Within r²SCAN+U, Gd2ZnFeO6 (#148) is found to have a site moments (Gd) of 6.86 μB, a site moments (Zn) of -0.05 μB and a site moments (Fe) of 3.60 μB.

Within r²SCAN, LiCeCu2P2 (#164) is found to have an interband ε2 (3 eV) of 11 and an interband ε2 (5 eV) of 9.6.

Within r²SCAN+rVV10, Mo3Se2S4 (#156) is found to have a volume of 19.5 Å³ per atom.

Li3AlH6 (#148) was studied in r²SCAN, where its elastic constant (C11) equals 77.2 GPa, its elastic constant (C12) equals 16.9 GPa, its elastic constant (C13) equals 19.8 GPa, its elastic constant (C33) equals 67.0 GPa, its elastic constant (C44) equals 27.6 GPa and its elastic constant (C14) equals -4.4 GPa.

Within r²SCAN+D3(BJ), Rb2LiAgThO4 (Cm) is found to have a mean electronic relative permittivity of 3.747 and a long-wavelength refractive index (mean over directions) of 1.936.

Within r²SCAN+rVV10, a MoxW1−xTe2 (x = 0.75)/MgAl2Se4 van der Waals heterostructure is found to have a binding energy of 13.96 meV/Å², a spacing of 3.781 Å and an interface dipole of 0.094 eV.

Within PBEsol, Hf2Zr2As (#164) is found to have a lowest optical phonon at the zone centre (negative if imaginary) of 63.30 cm⁻¹.

Mg8Rh2Cu (#12) was studied in r²SCAN, where its elastic constant (C44) equals 38.6 GPa, its elastic constant (C55) equals 10.5 GPa, its elastic constant (C66) equals 48.6 GPa, its elastic constant (C15) equals -19.3 GPa, its elastic constant (C25) equals 4.3 GPa and its elastic constant (C35) equals 5.5 GPa.

Within r²SCAN with spin-orbit coupling, GeSb2Po2Te2 (#166) is found to have an inversion energy by r2SCAN (negative if inverted) of -0.27 eV.

Within r²SCAN, Y8RhZn2 (#12) is found to have a Curie Weiss temperature of 12 K.

Within r²SCAN, SrRu2Sb2 (#139) is found to have a reflectance (450 nm) of 34 %, a reflectance (550 nm) of 49 %, a reflectance (633 nm) of 46 % and a reflectance (650 nm) of 47 %.

Within r²SCAN, CaNi2Cu3 (#191) is found to have an interband ε2 (3 eV) of 12 and an interband ε2 (5 eV) of 4.4.

Within r²SCAN, Ba2PdGa3 (Fmmm) is found to have a unscreened plasma energy of free electrons of 3.60 eV, a least unscreened plasma energy over polarisations of 1.67 eV, a lowest plasmon of 10.04 eV, a plasmonic quality −ε1/ε2 at 633 nm of 0.81 and a sunlight absorbed by an opaque piece of 41 %.

Within r²SCAN, MgHfIrAl (F-43m) (at 600 K) is found to have a cubic forces at classical thermal displacements percent of harmonic of 16, a four phonon percent of heat carrying phonons scattering of 8 and a tunnelling percent of conductivity of 4.

Sr2PdO4 (#55) was studied in r²SCAN, where its field gradient Vzz (Sr) equals -11.5 ×10²¹ V/m², its field gradient's asymmetry (Sr) equals 0.59, its quadrupole coupling size (Sr) equals 84.7 MHz and its highest NQR line (Sr) equals 13.7 MHz.

Mo2CoPt (#47) was studied in r²SCAN with spin–orbit coupling, where its orbital moments (spins along c, Co) equals 0.072 μB and its orbital moments (spins along b, Co) equals 0.045 μB.